Calculations on cubic Ir7Rh in Fm-3m with r²SCAN yield a cell volume V of 452.8 Å³ and a number of formula units Z of 4.

With r²SCAN, we obtain for Li3Pt6Al in Cmmm a cell volume V of 278.8 Å³ and a number of atoms in the cell of 20.

Calculations on orthorhombic AlCoNiPt in Pmmm with PET-OMat-S (machine-learned potential) yield a volume of the conventional unit cell of 50.59 Å³ and a number of atoms in the cell of 4.

Calculations on orthorhombic Al3TaTi2 in Cmmm with r²SCAN yield a unit cell volume of 193.9 Å³ and a number of atoms in the cell of 12.